Computed values

LuVSe2 (R-3m) by r2SCAN => magnetic moment 0.6 Bohr magnetons per atom
K5Ti3F14 (P4/mnc) by r²SCAN+U => magnetic moment 0.1 Bohr magnetons per atom
spinel MnSc2S4 by r2SCAN => magnetic moment 0.0 Bohr magnetons per atom
Ba2Zr3MoF20 (P1) by r2SCAN (remark: the magnetic order is undecided) => magnetic moment 0.1 Bohr magnetons per atom
Hf3Ti3BBi2 (P-62m) by r2SCAN => magnetic moment 0.0 Bohr magnetons per atom
ScHfFeRh (P4mm) by r2SCAN => magnetic moment 0.0 Bohr magnetons per atom
FeCoPd4Ni10 (C2/m), +1% [010] uniaxial strain, lateral dimensions fixed by HSE06 => magnetic moment 0.9 Bohr magnetons per atom
Sc2TaNbGe2 (P-4m2) by r2SCAN => magnetic moment 0.2 Bohr magnetons per atom
AgCoPO4 (P-1) by r²SCAN+U => magnetic moment 0.0 Bohr magnetons per atom
CaTi3O(PO4)3 (P21/m) by r²SCAN+U => magnetic moment 0.1 Bohr magnetons per atom
Cs2FeBrF6 (I4/mmm), -1.2% axial strain in the [110] direction by PBEsol => magnetic moment 0.5 Bohr magnetons per atom
CrO(SO4) (P212121) by r²SCAN+U (remark: the magnetic order is undecided) => magnetic moment 0.3 Bohr magnetons per atom
lanthanum vanadium trioxide (LaVO3), (100)-oriented film, ~8 Å thick by HSEsol (remark: not the ground state) => magnetic moment 0.4 Bohr magnetons per atom
Y3CoIn3Sn2 (P-62m) by r2SCAN => magnetic moment 0.0 Bohr magnetons per atom
SrCuTeO5 (C2/c) by r2SCAN => magnetic moment 0.0 Bohr magnetons per atom
Mn5AgAs2 (Pmmn) by r²SCAN+rVV10 => magnetic moment 0.1 Bohr magnetons per atom